Crystal & Space group & Theory & Remark & Formation energy [eV/atom] \\
\hline
Ni$_{2}$InSn$_{3}$ & Pn$\bar{3}$m & r2SCAN & - & -0.17 \\
Yb$_{4}$Ni$_{10}$Ga$_{21}$ & C2/m & r2SCAN & - & -0.49 \\
Y$_{3}$NbO$_{7}$ & Pnma & mBEEF & doubtful: it includes the strain energy of another functional's geometry & -3.68 \\
ScTi$_{4}$Se$_{8}$ & C2 & r2SCAN & - & -1.45 \\
LaMgTiN$_{3}$ & Pnma & r2SCAN & - & -1.36 \\
Li$_{5}$NBr$_{2}$ & Immm & PBEsol & - & -1.07 \\
TlCaBrCl$_{2}$ & Cmcm & r²SCAN+rVV10 & - & -2.05 \\
Nb$_{4}$V$_{2}$Si$_{5}$ & Ibam & r2SCAN & - & -0.68 \\
Sr$_{4}$TaNbN$_{2}$O$_{6}$ & Amm2 & LDA & doubtful: it includes the strain energy of another functional's geometry & -2.86 \\
C15 HfV$_{2}$ & - & r2SCAN & - & 0.03 \\
K$_{2}$CuP$_{2}$O$_{7}$ & P$\bar{4}$2$_{1}$m & r2SCAN & - & -2.20 \\
PbMnZrO5 & C2/m & r²SCAN+U+rVV10 & - & -2.37 \\